Computed values

Formula; Symmetry; Functional; Strongest infrared line [cm-1]; Strongest infrared line's intensity [km/mol]; Total infrared intensity [km/mol]; Highest polar longitudinal frequency [cm-1]
InCrTeO6; P-31c, no. 163; r2SCAN+U and HSE06; 499; 2130; 6239; 749
Na6MnS4; P63mc; r2SCAN and HSE06; 195; 428; 2349; 338
InGeSe3; P-31m; r2SCAN+rVV10 and r2SCAN; 283; 315; 929; 297
CsAgO; I4/mmm, no. 139; r2SCAN+rVV10 and r2SCAN; 504; 525; 702; 545